Computed values

DFT (LDA) gives In₂AuAg [Fm3̄m] (remark: doubtful) a Fermi velocity averaged over the Fermi surface of 12.01 10⁵ m/s.

DFT-HSE06 gives YLuSi2 [Amm2] a Fermi velocity averaged over the Fermi surface of 5.766 10⁵ m/s, a modulus of rigidity (Hill average) of 73.13 GPa, an aggregate Young's modulus Y (VRH) of 175.5 GPa, a Poisson's ratio (Voigt–Reuss–Hill average) of 0.200, a longitudinal sound speed in the polycrystalline material of 5.527 km s⁻¹ and a polycrystalline shear wave velocity of 3.385 km s⁻¹.